When triclinic Mn2CrO4 in P-1, #2 is calculated with r2SCAN+U, the effective electron mass along a direction 10° from [010] is 1.4 mₑ, the electron mass 15° off the [10−1] direction is 2.8 mₑ and the electron mass 22° off the [1−11] direction is 4.8 mₑ.
When Na2Tl3Br5 in C2/m is calculated with r2SCAN+rVV10, the effective mass of electrons along the crystallographic b axis is 0.41 mₑ, the electron effective mass me* along the a direction is 0.44 mₑ and the effective mass of electrons along the ab-plane normal is 0.56 mₑ.
We ran r2SCAN+rVV10 on triclinic C20H10Cl2N2O2 in P-1, #2 and found that its effective electron mass along a direction 4° from [010] is 1.4 mₑ, its electron effective mass at 3° from the a axis is 4.3 mₑ and its electron m* at 2° relative to the a–b plane normal is 29 mₑ.
When rhombohedral RbNaB2Br8 in R-3, #148 is calculated with r2SCAN+rVV10, the me* (∥ ab) is 1.3 mₑ and the electron effective mass along the c axis is 8.5 mₑ.
We ran r²SCAN on hexagonal Ca4OCl6 in P6_3mc, #186 and found that its me* (∥ ab) is 3.1 mₑ and its electron effective mass along the c axis is 2.8 mₑ.
When C20H26O16Zn2 in P-1 is calculated with r2SCAN+rVV10, the electron effective mass at 3° from the a axis is 2.1 mₑ, the electron m* at 4° relative to the a–b plane normal is 6.6 mₑ and the effective electron mass along a direction 8° from [010] is 16 mₑ.
We ran r2SCAN+rVV10 on monoclinic Li3NdHo2Te6 in C2/m, #12 and found that its electron effective mass me* along the a direction is 0.36 mₑ, its effective mass of electrons along the crystallographic b axis is 0.37 mₑ and its effective mass of electrons along the ab-plane normal is 0.47 mₑ.
When CsRbHg2F8 in I-4 is calculated with r²SCAN, the me* (∥ ab) is 17 mₑ.
When rhombohedral Ca3CoScO6 in R-3c, #167 is calculated with r2SCAN+U, the me* (∥ ab) is 7.7 mₑ and the electron effective mass along the c axis is 7.2 mₑ.
We ran r2SCAN+rVV10 on CaBiInBr6 in P-31c and found that its me* (∥ ab) is 1.2 mₑ and its electron effective mass along the c axis is 1.1 mₑ.
When monoclinic KAcSnS4 in P2_1/m, #11 is calculated with r2SCAN+rVV10, the effective mass of electrons along the crystallographic b axis is 0.47 mₑ, the electron effective mass at 8° from the a axis is 0.76 mₑ and the electron m* at 8° relative to the a–b plane normal is 2.1 mₑ.
We ran r2SCAN+rVV10 on triclinic Pb(HF)2(AsF6)2 in P-1, #2 and found that its electron mass 7° off the [111] direction is 1.1 mₑ, its conduction-band effective mass 31° off the bc-plane normal is 1.7 mₑ and its electron mass 14° off the [01−1] direction is 12 mₑ.